Ruddlesden-Popper Ba2ZrO4, substitutional Ni impurity at the Zr site
functional: r²SCAN with HSE06 band edges
remark: further charges may be stable
ZPL energy for electron capture by the -1 charge state: 2.44 eV
lattice relaxation energy for electron capture by the -1 charge state: 0.98 eV
average phonon energy for electron capture in charge state -1: 62 meV
lower bound on the electron–phonon coupling strength (Huang–Rhys S) for electron capture at defect charge -1: 15.6
classical ΔEb for nonradiative electron capture at charge -1: 0.55 eV
PL band maximum ħω_max for radiative capture of a CBM electron in charge state -1: 1.46 eV

SrTiV2O8 (C2/m)
functional: r2SCAN
bulk modulus B0: 62 GPa

MgSi2 (R-3m), on the lattice of MgGe2
functional: PBEsol
ρab (phonon-limited, 300 K): 40.63 μΩ-cm
phonon-induced electrical resistivity in the c direction at 300 K: 20.13 μΩ-cm
electron-phonon coupling constant λ: 0.597
mean free path of electrons at 300 K: 6.168 nm

Mo9NiSi6 (I-42m)
functional: r2SCAN
real part of the relative permittivity at 633 nm: -2.8
ε″(633 nm): 27

Ag3Cl2F (I4/mmm)
functional: r²SCAN shifted to the HSE06 gap
computed onset energy in excess of the band gap Eg: 2.11 eV
lowest photon energy with direct absorption coefficient α_dir ≥ 10 μm⁻¹: 4.60 eV
α_dir(589 nm): 0.00 per μm
η_max of an ideal 0.5 μm thick solar cell (direct transitions only): 0.0 %

Pd3B (Pnma)
functional: r2SCAN
frequency of the highest phonon mode: 542 1/cm
mean vibrational frequency: 208 1/cm
Debye temp. (from avg. phonon frequency): 399 K
largest gap in the phonon spectrum: 93 1/cm
zero-point energy correction: 38.7 meV per atom
specific heat at constant volume at 298 K: 0.272 J g⁻¹ K⁻¹

CaLa2Rh (R3m)
functional: r2SCAN
average volume per atom: 36.7 A^3/atom

Ti3WMo2B4 (Amm2), (102)-oriented surface
functional: r2SCAN
surface energy γ: 3.26 J/m2